DFT results

β-Li3TaO4 (C2/c) by HSE06+BSE => Eb^exc of the direct-exciton ground state 1.250 eV, EX (lowest bright state) 5.055 eV, refractive index at 589 nm including excitonic effects 2.014
KSeO₄ (P1̄), +2.25% [100] uniaxial strain, lateral dimensions fixed by HSE06+BSE => Eb^exc of the direct-exciton ground state 3.562 eV, EX (lowest bright state) 4.218 eV
fluorite-type silica by HSE06+BSE => Eb^exc of the direct-exciton ground state 0.336 eV, refractive index at 589 nm including excitonic effects 1.998; vs observed: SiO2 (amorphous, fused silica): refractive index 1.459 (fiber); SiO2 (α-quartz, P3121): exciton binding energy 0.6 eV (single crystal, approximate, absorption edge minus first exciton peak)
SrCF (C2/m), biaxial ε∥ = -4.5%, (001) plane by G0W0+BSE => Eb^exc of the direct-exciton ground state 1.482 eV, EX (lowest bright state) 5.722 eV, refractive index at 589 nm including excitonic effects 1.698
tetragonal yttrium oxyfluoride by HSE06+BSE => Eb^exc of the direct-exciton ground state 1.267 eV, EX (lowest bright state) 5.933 eV, refractive index at 589 nm including excitonic effects 1.823; vs observed: refractive index 1.728 (tetragonal, at 589 nm, middle principal value)
CuAuAl₂O₄ (P6̄m2), 1/1 superlattice by HSE06+BSE => Eb^exc of the direct-exciton ground state 0.287 eV, EX (lowest bright state) 2.827 eV, refractive index at 589 nm including excitonic effects 3.043
palmierite-type Ba₃P₂O₈ by HSE06+BSE => Eb^exc of the direct-exciton ground state 0.814 eV, refractive index at 589 nm including excitonic effects 1.859; vs observed: refractive index 1.514 (at 589 nm, least principal value)
BaLa₂SnO₆ (R3), in the unit cell of SrLa₂SnO₆ by HSE06+BSE (remark: doubtful) => Eb^exc of the direct-exciton ground state 0.515 eV, refractive index at 589 nm including excitonic effects 2.085
AlBN₂ (Cm) by HSE06+BSE => Eb^exc of the direct-exciton ground state 0.416 eV, EX (lowest bright state) 4.365 eV, refractive index at 589 nm including excitonic effects 2.359
LuScC3N6 (R3) by HSE06+BSE (remark: doubtful) => Eb^exc of the direct-exciton ground state 0.903 eV, EX (lowest bright state) 3.687 eV, onset of the high-absorption region (α ≥ 10/μm) 3.554 eV, reflectance (589 nm) 13.73 %, index of refraction at 589 nm 2.178
monoclinic benzene (C₆H₆) by HSE06+BSE => Eb^exc of the direct-exciton ground state 2.200 eV, refractive index at 589 nm including excitonic effects 1.886
SiS2 (Pna21) by HSE06+BSE => Eb^exc of the direct-exciton ground state 0.589 eV, EX (lowest bright state) 3.845 eV, refractive index at 589 nm including excitonic effects 2.465
Sr₂AlO₃H (I4mm), biaxial ε∥ = -1.5%, (110) plane by HSE06+BSE => Eb^exc of the direct-exciton ground state 0.647 eV, EX (lowest bright state) 5.360 eV, refractive index at 589 nm including excitonic effects 2.026
R-niobium pentoxide by G0W0+BSE => Eb^exc of the direct-exciton ground state 0.983 eV, refractive index at 589 nm including excitonic effects 2.250; vs observed: Nb2O5 (B, C2/c): refractive index 2.64 (at 632.8 nm)
MgCN₂ (magnesium cyanamide) (R3̄m), biaxial ε∥ = -0.5%, (112̄0) plane by HSE06+BSE => Eb^exc of the direct-exciton ground state 1.345 eV, refractive index at 589 nm including excitonic effects 1.940
KAgF₂ (P6₃/mmc), (112̄0) plane strained biaxially by +3%, remaining dimensions unchanged by HSE06+BSE => Eb^exc of the direct-exciton ground state 1.858 eV
CsAuS (Cmcm) by HSE06+BSE => Eb^exc of the direct-exciton ground state 0.565 eV
InAlCl₆ (C2), biaxial ε∥ = -0.5%, (001) plane by HSE06+BSE => Eb^exc of the direct-exciton ground state 1.302 eV, EX (lowest bright state) 4.307 eV, refractive index at 589 nm including excitonic effects 1.944
TeP₂O₆F₂ (P3̄), biaxial ε∥ = +1%, (0001) plane by HSE06+BSE => Eb^exc of the direct-exciton ground state 0.855 eV, EX (lowest bright state) 4.195 eV, refractive index at 589 nm including excitonic effects 1.914
corundum-type Mg₄Ta₂O₉ (P3̄c1), under an applied pressure of 12 GPa by HSE06+BSE => Eb^exc of the direct-exciton ground state 0.982 eV, EX (lowest bright state) 5.187 eV, refractive index at 589 nm including excitonic effects 2.002
CsPbGeO3F (P-6m2) by G0W0+BSE => Eb^exc of the direct-exciton ground state 1.306 eV, EX (lowest bright state) 3.785 eV, refractive index at 589 nm including excitonic effects 2.019
beta-barium hexafluorozirconate by G0W0+BSE => Eb^exc of the direct-exciton ground state 2.439 eV, EX (lowest bright state) 8.471 eV, refractive index at 589 nm including excitonic effects 1.565
Na₂MgHgF₆ (R3), +0.5% strain applied along the [11̄00] axis by G0W0+BSE => Eb^exc of the direct-exciton ground state 1.795 eV, EX (lowest bright state) 4.966 eV, refractive index at 589 nm including excitonic effects 1.523
CaTi₂O₅ (Pmmn) by G0W0+BSE => Eb^exc of the direct-exciton ground state 1.253 eV, EX (lowest bright state) 4.640 eV, refractive index at 589 nm including excitonic effects 1.945